When SiTi5 [P-62m, #189] (under 5 GPa pressure) is calculated with PBEsol+DMFT, the electronic heat capacity coefficient γ is 17.016 mJ/(mol K²).
When HfRu2Si2 [I4/mmm] is calculated with PBEsol+DMFT, the electronic heat capacity coefficient γ is 3.760 mJ/(mol K²).
When NiPt4Al5 [P3m1] is calculated with PBEsol+DMFT, the electronic heat capacity coefficient γ is 9.49 mJ/(mol K²).
We ran PBEsol+DMFT on Co3AlGa2 [P-3m1] and found that its electronic heat capacity coefficient γ is 9.228 mJ/(mol K²).
When C3Ta2Ti [I4/mmm, #139] is calculated with PBEsol+DMFT, the electronic heat capacity coefficient γ is 4.584 mJ/(mol K²).
We ran PBEsol+DMFT on GaLuNi4 [F-43m, #216] and found that its electronic heat capacity coefficient γ is 15.150 mJ/(mol K²).
We ran PBEsol+DMFT on AuIrTi4 [P4/mmm, #123] and found that its electronic heat capacity coefficient γ is 8.604 mJ/(mol K²).
We ran PBEsol+DMFT on Ni2PdRu [P4/mmm, #123] and found that its electronic heat capacity coefficient γ is 25.412 mJ/(mol K²).
When Ag2BiIn5Ni2 [P3m1, #156] is calculated with PBEsol+DMFT, the electronic heat capacity coefficient γ is 13.79 mJ/(mol K²).
When Nb2SSeTe2 [P3m1, #156] is calculated with PBEsol+DMFT, the electronic heat capacity coefficient γ is 21.690 mJ/(mol K²).
We ran PBEsol+DMFT on a (0001)-oriented Fe3Si surface [P63/mmc, #194] (8.1 Å thick film) and found that its electronic heat capacity coefficient γ is 84.36 mJ/(mol K²).
When the (110) surface of LiTaCoAl [F-43m] (4.2 Å film) is calculated with PBEsol+DMFT, the electronic heat capacity coefficient γ is 14.264 mJ/(mol K²).
When MoNb2Ti [Fm-3m, #225] is calculated with PBEsol+DMFT, the electronic heat capacity coefficient γ is 16.964 mJ/(mol K²).
When the (100) surface of V10Mo [C2/m] (5.3 Å film) is calculated with PBEsol+DMFT, the electronic heat capacity coefficient γ is 55.75 mJ/(mol K²).
We ran PBEsol+DMFT on B2NiY [Amm2, #38] (under 6 GPa pressure) and found that its electronic heat capacity coefficient γ is 7.104 mJ/(mol K²).
We ran PBEsol+DMFT on Co3Fe5 [Pmm2] and found that its electronic heat capacity coefficient γ is 134.72 mJ/(mol K²).
When GaRh [P213, #198] is calculated with PBEsol+DMFT (remark: doubtful: the average over energy may be far from the value at the Fermi level itself, and can even change the other way), the electronic heat capacity coefficient γ is 0.800 mJ/(mol K²).
We ran PBEsol+DMFT on gamma′-Co3Ti and found that its electronic heat capacity coefficient γ is 22.744 mJ/(mol K²).
When Cu4Fe3 [R3, #146] (using the Fe3Ni4 cell parameters) is calculated with PBEsol+DMFT, the electronic heat capacity coefficient γ is 140.84 mJ/(mol K²).
When a (001)-oriented slab of AuPtTi (thickness t ≈ 8 Å (ordered-cell indices)) is calculated with PBEsol+DMFT, the electronic heat capacity coefficient γ is 8.316 mJ/(mol K²).
When MoO6RbSe [P312, #149] (+1% uniaxial deformation along [11-20]) is calculated with PBEsol+DMFT, the electronic heat capacity coefficient γ is 5.283 mJ/(mol K²).
When AlAuTi [P63/mmc, #194] is calculated with PBEsol+DMFT, the electronic heat capacity coefficient γ is 12.900 mJ/(mol K²).
When C2FeLa [Cc, #9] is calculated with PBEsol+DMFT, the electronic heat capacity coefficient γ is 14.328 mJ/(mol K²).
When AgNi4Ti [F-43m, #216] (under 10 GPa pressure) is calculated with PBEsol+DMFT, the electronic heat capacity coefficient γ is 12.630 mJ/(mol K²).